First-principles data

| Crystal | Space group | Method | Remark | Result |
|---|---|---|---|---|
| Sn$_3$AsP$_2$ | No. 139 | r2SCAN | - | distance to the convex hull 55 meV atom⁻¹; E$_{coh}$ per atom 3.24 eV per atom; total density of states (TDOS) at E$_F$ 0.31 per eV per atom; band-structure Sommerfeld coefficient γ$_{band}$ 4.44 mJ/(mol K²); mass per unit volume 6.15 g cm⁻³; energy of formation including the spin-orbit interaction 0.000 eV per atom |
| amorphous Zr$_{0.47}$Al$_{0.29}$Ta$_{0.24}$O$_{1.975}$ | - | r2SCAN+rVV10 | a learned potential made the glass | lattice vibrational entropy at 300 K 2.10 k_B per atom; zero-point vibrational energy 75.3 meV atom⁻¹ |